Q: What does DFT (r2SCAN) give for Gd$_{2}$Rh$_{2}$Pb intermetallic [Cmmm, orthorhombic]?
A: The cell volume V (10 atoms) is 227.5 Å³ and the volume per atom is 22.75 Å³.

Task: estimate the r²SCAN+U+rVV10 result for the lithium vanadium iodide LiV$_{3}$I$_{8}$ [R$\bar{3}$m, rhombohedral].
Answer: cell volume V (hexagonal axes, 36 atoms) 1157 Å³ and volume per atom 32.14 Å³

Q: What does PET-OMat-S (machine-learned potential) give for Cd$_{3}$ZnSSe$_{2}$Te [P1, triclinic]?
A: The cell volume V is 229.7 Å³ and the number of formula units Z is 1.

Q: What does r²SCAN+rVV10 give for Rb2AgNbS4 [Pccm]?
A: The cell volume V is 446.7 Å³, the number of formula units Z is 2 and the volume per atom is 27.92 Å³.

Q: What does DFT (LDA) give for the magnesium yttrium tin oxide MgY$_{2}$SnO$_{6}$ [R$\bar{3}$, rhombohedral]?
A: The cell volume V (hexagonal axes) is 361.6 Å³ and the number of atoms in the cell is 30.

Task: estimate the DFT-PBEsol result for zirconium(IV) oxide (ZrO$_{2}$) [P4$_{2}$/nmc, tetragonal].
Answer: cell volume V (6 atoms) 66.59 Å³

Q: What does PW91 give for the magnesium zinc oxide MgZnO$_{2}$ [R$\bar{3}$m, rhombohedral]?
A: The cell volume V (hexagonal axes) is 117.9 Å³, the number of atoms in the cell is 12 and the volume per atom is 9.825 Å³.

Task: estimate the PET-OMAD-S (machine-learned potential) result for Al3NPSb [Cm].
Answer: cell volume V 220.0 Å³ and number of atoms in the cell 12

Q: What does DFT-PBEsol give for the scandium aluminum nitride ScAlN$_{2}$ [P4/mmm, tetragonal]?
A: The cell volume V (4 atoms) is 39.79 Å³.

Q: What does DFT-PBEsol give for Cd$_{2}$Hg$_{2}$S$_{3}$Te [R3m, rhombohedral]?
A: The cell volume V (hexagonal axes, 24 atoms) is 651.2 Å³.

Q: What does r²SCAN+D4 give for the magnesium zinc selenide MgZn$_{4}$Se$_{5}$ [I$\bar{4}$m2, tetragonal]?
A: The cell volume V (20 atoms) is 463.2 Å³ and the volume per atom is 23.16 Å³.

Task: estimate the r²SCANh result for the tantalum vanadium oxide TaVO$_{5}$ [P2$_{1}$/c, monoclinic].
Answer: cell volume V (Z = 4) 310.2 Å³

Q: What does r²SCAN+rVV10 give for the rubidium erbium yttrium sulfide Rb$_{3}$ErY$_{2}$S$_{6}$ [C2/m, monoclinic]?
A: The cell volume V is 642.0 Å³ and the number of atoms in the cell is 24.

Task: estimate the r²SCAN+rVV10 result for CdGe$_{2}$Br$_{6}$ [C2/m, monoclinic].
Answer: cell volume V 523.5 Å³ and number of atoms in the cell 18

Q: What does DFT (r2SCAN) give for Ge3Si5 [Cmm2]?
A: The cell volume V (16 atoms) is 336.0 Å³.

Q: What does DFT (LDA) give for CoPt2Cu [Pmmm]?
A: The cell volume V is 51.34 Å³, the number of atoms in the cell is 4 and the volume per atom is 12.83 Å³.

Q: What does DFT (LDA) give for LuZr$_{3}$ intermetallic [P$\bar{6}$m2, hexagonal]?
A: The cell volume V is 90.06 Å³ and the number of formula units Z is 1.

Q: What does hybrid DFT (HSE06) give for stannic sulfate (Sn(SO$_{4}$)$_{2}$) [Pc, monoclinic]?
A: The cell volume V (Z = 2) is 299.9 Å³.

Task: estimate the DFT (r2SCAN) result for HfNb$_{2}$Sn intermetallic [P2$_{1}$/m, monoclinic].
Answer: cell volume V 161.3 Å³, number of formula units Z 2 and volume per atom 20.16 Å³

Task: estimate the DFT-PBEsol result for the gadolinium cobalt germanide GdCo$_{2}$Ge$_{2}$ [I4/mmm, tetragonal].
Answer: cell volume V (Z = 2) 154.1 Å³

Q: What does DFT (LDA) give for Sr$_{2}$TeSe [P4/mmm, tetragonal]?
A: The cell volume V is 114.2 Å³, the number of formula units Z is 1 and the volume per atom is 28.56 Å³.

Task: estimate the LAK result for YSb [F-43m].
Answer: cell volume V (8 atoms) 350.2 Å³ and volume per atom 43.78 Å³

Task: estimate the hybrid DFT (HSE06) result for Zn2SiO4 [R-3].
Answer: cell volume V (hexagonal axes) 1579 Å³ and number of formula units Z 18

Q: What does DFT (r2SCAN) give for CaRhSn$_{5}$ intermetallic [P4/mmm, tetragonal]?
A: The cell volume V is 170.0 Å³ and the number of atoms in the cell is 7.

Q: What does PBE+D3(BJ) give for TaSSe [R3m]?
A: The cell volume V (hexagonal axes) is 179.5 Å³ and the number of formula units Z is 3.

Task: estimate the DFT (r2SCAN) result for Ca$_{3}$Ru intermetallic [R$\bar{3}$c, rhombohedral].
Answer: cell volume V (hexagonal axes) 843.4 Å³, number of atoms in the cell 24 and volume per atom 35.14 Å³

Q: What does DFT (LDA) give for PtCoAl$_{4}$ intermetallic [P4/mmm, tetragonal]?
A: The cell volume V is 93.84 Å³, the number of formula units Z is 1 and the volume per atom is 15.64 Å³.

Task: estimate the DFT-PBEsol result for PbBeSSe [R3m, rhombohedral].
Answer: cell volume V (hexagonal axes, Z = 3) 290.3 Å³

Task: estimate the DFT-PBEsol result for Si$_{2}$GeSn [Cm, monoclinic].
Answer: cell volume V 152.1 Å³, number of atoms in the cell 8 and volume per atom 19.01 Å³

Q: What does DFT (r2SCAN) give for Mn2Fe7 [P-3m1]?
A: The cell volume V is 112.6 Å³, the number of formula units Z is 1 and the volume per atom is 12.51 Å³.

Q: What does DFT (LDA) give for the magnesium tin selenide Mg$_{3}$SnSe$_{4}$ [I$\bar{4}$2m, tetragonal]?
A: The cell volume V is 453.1 Å³, the number of formula units Z is 2 and the volume per atom is 28.32 Å³.

Task: estimate the DFT-PBE result for PdPtCo2O4 [P2/m].
Answer: cell volume V (8 atoms) 84.25 Å³